- CaAg4Al2 (space group I4/mmm): DFT (r2SCAN) density of states at the Fermi level 0.29 per eV per atom
- rhombohedral Sc₄RhPd₂ (space group R3̄m, rhombohedral): DFT (r2SCAN) density of states at the Fermi level 0.43 per eV per atom
- rhombohedral Bi₆ZrO₁₂ (space group R3̄, rhombohedral): DFT (r2SCAN) density of states at the Fermi level 0.37 per eV per atom
- tetragonal Ti₃Nb (space group I4/mmm, tetragonal): DFT (r2SCAN) density of states at the Fermi level 1.16 per eV per atom
- hexagonal HfPd₂Zn₃ (space group P6/mmm, hexagonal): DFT (r2SCAN) density of states at the Fermi level 0.57 per eV per atom
- hexagonal Y₃Au₂Al₃ (space group P6̄2m, hexagonal): DFT (r2SCAN) density of states at the Fermi level 0.56 per eV per atom
- Y2Rh5Zn2Sb (space group P4/mbm): DFT (r2SCAN) density of states at the Fermi level 0.43 per eV per atom
- La7Rh2Ge2 (space group Imm2): DFT (r2SCAN) density of states at the Fermi level 0.79 per eV per atom
- orthorhombic La₅Sc (space group Cmmm, orthorhombic): DFT (r2SCAN) density of states at the Fermi level 1.16 per eV per atom
- hexagonal Pr₅CuBi₃ (space group P6₃/mcm, hexagonal): r2SCAN+rVV10 density of states at the Fermi level 0.79 per eV per atom
- tetragonal Mg₂TiPt₃ (space group P4/mmm, tetragonal): DFT (r2SCAN) density of states at the Fermi level 0.38 per eV per atom
- rhombohedral Au₆Zn (space group R3̄m, rhombohedral): DFT (r2SCAN) density of states at the Fermi level 0.28 per eV per atom